{"formula": "FeCoNi₆", "sg": "Cmcm", "xc": "r2SCAN", "cell volume (Z = 4) [Å³]": 343.4}